DFT results

formula	space group	case	functional	defect formation energy [eV]
orthorhombic AuAsTe	Pca2₁	neutral Te vacancy defect (Vac(Te)), 24-atom supercell, referenced to the pure elements	rVV10	1.97
monoclinic TaIrSr₂O₆	C2/m	neutral O vacancy defect (Vac(O)), oxygen-rich environment	r2SCAN	4.66